Computed values

formula & space group & system & functional & remark & result \\
\hline
Pd₆Sr₂P & C2/m & - & r²SCAN & - & average Bader volume per Sr atom 16.7 Å³; average Bader volume per Pd atom 19.7 Å³; average Bader volume per P atom 14.9 Å³ \\
GaCl2I & C2/m & - & optPBE-vdW & - & computed electronic band gap 2.56 eV \\
Mg2B2O & R-3m & - & LDA & - & E_form -1.23 eV atom⁻¹ \\
InGaAsN & P3m1 & - & r²SCAN & - & wavenumber of the lowest-lying optical phonon at the Brillouin zone centre (negative if imaginary) 28.04 1/cm \\
Ba₅Sb₄ & Cmce & - & r²SCAN+rVV10 and r²SCAN & - & strongest infrared line wavenumber 105 1/cm; maximum IR mode intensity 324 km/mol; total integrated IR intensity 1542 km/mol; maximum polar-mode LO frequency ω_LO 134 1/cm \\
BiBa₇Sb₂O₂ & I4/mmm & - & r²SCAN+rVV10 & - & 5p-projected electron count per Ba site in the occupied bands 5.9; occupied Ba 5p band center relative to the Fermi level -14.79 eV; 6s-projected electron count per Bi site in the occupied bands 1.8; occupied Bi 6s band center relative to the Fermi level -11.06 eV; 6p-projected electron count per Bi site in the occupied bands 4.8; occupied Bi 6p band center relative to the Fermi level -2.65 eV \\
Ga₂Nb₃ & P4/mbm & - & r²SCAN & - & average Bader volume per Nb atom 16.7 Å³; average Bader volume per Ga atom 16.8 Å³ \\
RuAg₂SrCl₈ & P-1 & - & r²SCAN+rVV10 shifted to the HSE06 gap & - & refractive index at 589 nm at 22° to the c axis 1.75; n (λ = 589 nm, E at 32° to b) 1.94; refractive index at 589 nm for light polarized at 23° to a 2.32 \\
NiPt(CN)₆ (nickel(II) hexacyanoplatinate(IV)) & Fm-3m & - & r²SCAN & - & V_zz at the Ni nucleus 0.00 ×10²¹ V/m²; V_zz at the C nucleus -4.00 ×10²¹ V/m²; C quadrupolar asymmetry parameter η_Q 0.00; V_zz at the N nucleus -5.85 ×10²¹ V/m²; N quadrupolar asymmetry parameter η_Q 0.00; unsigned quadrupole coupling constant (QCC) of N 2.89 MHz \\
ErP (erbium monophosphide) & Fm-3m & - & r²SCAN & - & elastic constant C11 224 GPa; elastic constant C12 30.1 GPa; elastic constant C44 55.1 GPa \\
LaMg2Ge & P4/mmm & - & r²SCAN & - & volume-normalized absorption cross section of a small nanosphere in water (400–700 nm) 19 μm²/μm³; volume-normalized absorption cross section of a small nanosphere in water (700–1350 nm) 5.7 μm²/μm³ \\
V₁₂La₁₁O₃₆ & P1 & - & r²SCAN+U & - & total magnetic moment per atom 0.00 μB/atom \\
TiNb2Ir & P42/mmc & - & r²SCAN & - & ρ × λ (worst axis) 16.2 ×10⁻¹⁶ Ω m² \\
TbNiZn & Pnma & (101) surface & RPBE & - & ΔE_ads of undissociated N₂ at the RPBE level -0.38 eV \\
Ba3MnRu2O9 & P-3m1 & - & r²SCAN+U & - & mean Mn spin magnetic moment including the spin polarization it induces 5 Bohr magnetons; mean Ru spin magnetic moment including the spin polarization it induces 3 Bohr magnetons \\
Ru2Rh & P-6m2 & - & LDA & - & computed electronic band gap 0.00 eV \\
Cu6HfTaTe7I & R3m & temperature: 300, bands: hse06, carriers: electrons, doping: 19 & strained cells' levels (r²SCAN, without spin-orbit coupling) & - & electron deformation potential 0.7 eV \\
PuSm₃Cs₃S₈ & R-3m & - & r²SCAN+rVV10 & - & E_form -2.08 eV atom⁻¹ \\
PuTlNa₂Cl₈ & P2/m & - & r²SCAN+U & - & computed electronic band gap 0.88 eV \\
MoV₂O₇ & P2₁ & - & r²SCAN+U+rVV10 & - & ρ_calc 4.85 g/cm³; formation energy ΔE_cp relative to the most competing phases 21 meV/atom \\
α″-Fe₈N & - & (101) face, outermost layer half a layer of N, subsurface 3 Fe & r²SCAN & - & tensile surface stress τ averaged over in-plane directions 2.1 N/m \\
Ta₄Ag₂O₁₁ & R-3c & O vacancy defect, Wyckoff position 36f (0.03, 0.28, 0.53), chemical potentials set by the host's decomposition products & r²SCAN with HSE06 band edges & further charges may be stable & formation energy with the Fermi level at midgap 2.53 eV \\
RuSr₂Na₃O₆ & C2/m & - & r²SCAN & - & energy above the hull (EAH) 37 meV/atom; cohesive energy of the solid 4.54 eV atom⁻¹; ρ_calc 4.36 g/cm³ \\
HfPu₃O₇ & Cmcm & - & HSE06 & - & computed E_g^dir 0.96 eV \\